Computed values

BeCdSeTe (space group #9) by TM → alloy formation enthalpy from the I-42d parent compounds Be2SeTe and Cd2SeTe 14.86 meV per atom